DFT results

* RuSc₂Y [Immm]: DFT-r2SCAN avg. Bader charge (Y) 0.95 e, avg. Bader charge (Sc) 0.98 e, avg. Bader charge (Ru) -2.91 e
* Ti4CuAlN2 [P-6m2]: DFT-r2SCAN avg. Bader charge (Ti) 1.42 e, avg. Bader charge (Cu) -1.07 e, avg. Bader charge (Al) -0.84 e, avg. Bader charge (N) -1.88 e
* Co₃Pt₂Rh₂ [C2/m]: DFT-r2SCAN avg. Bader charge (Co) 0.44 e, avg. Bader charge (Rh) -0.05 e, avg. Bader charge (Pt) -0.61 e
* NiPd4 [R-3m]: DFT-r2SCAN avg. Bader charge (Ni) 0.34 e, avg. Bader charge (Pd) -0.09 e
* ThIr5 [P6/mmm]: DFT-r2SCAN avg. Bader charge (Th) 2.07 e, avg. Bader charge (Ir) -0.41 e
* Ba₃Si₂Zn₂ [C2/m]: DFT-r2SCAN avg. Bader charge (Ba) 1.15 e, avg. Bader charge (Zn) -0.50 e, avg. Bader charge (Si) -1.23 e
* Br₇Rb₃Sn [Cm]: r2SCAN+rVV10 avg. Bader charge (Rb) 0.86 e, avg. Bader charge (Sn) 1.80 e, avg. Bader charge (Br) -0.63 e
* SrYPt2Zn2 [P-3m1]: DFT-r2SCAN avg. Bader charge (Sr) 1.42 e, avg. Bader charge (Y) 1.79 e, avg. Bader charge (Pt) -1.60 e, avg. Bader charge (Zn) 0.00 e
* C₆H₄N₂O₅ [P2₁2₁2₁]: r2SCAN+rVV10 avg. Bader charge (C) 0.52 e, avg. Bader charge (H) 0.29 e, avg. Bader charge (O) -0.80 e, avg. Bader charge (N) -0.15 e
* C₂FeMn₄ [C2]: DFT-r2SCAN avg. Bader charge (Mn) 0.66 e, avg. Bader charge (Fe) 0.40 e, avg. Bader charge (C) -1.52 e
* La2Rh4Sn3Bi [P-4m2]: DFT-r2SCAN avg. Bader charge (La) 1.61 e, avg. Bader charge (Rh) -0.96 e, avg. Bader charge (Sn) 0.20 e, avg. Bader charge (Bi) 0.04 e
* Na₂PaScSe₄ [P2/m]: DFT-r2SCAN avg. Bader charge (Na) 0.86 e, avg. Bader charge (Sc) 1.74 e, avg. Bader charge (Pa) 1.93 e, avg. Bader charge (Se) -1.35 e